Calculated properties

orthorhombic Sn2Pd2Mg (010) in Pmmn, No. 59 by RPBE (remark: on (010), nearest to Mg and Pd) -> RPBE activation energy for CO2 dissociation from the gas phase 0.85 eV, activation barrier E_a for CO2(ads) dissociation calculated with the RPBE functional 1.50 eV, RPBE energy of the CO2 dissociation transition state relative to the gas-phase molecule and clean surface 0.85 eV, RPBE energy of CO2 fragments coadsorbed on neighboring sites 0.13 eV
Ba2Pd3PtTl2In2 in Pm, (100) surface by RPBE (remark: on the first side of (100), C next to Pt, O to Ba) -> RPBE activation energy for CO2 dissociation from the gas phase 0.040 eV, activation barrier E_a for CO2(ads) dissociation calculated with the RPBE functional 0.77 eV, RPBE energy of the CO2 dissociation transition state relative to the gas-phase molecule and clean surface 0.04 eV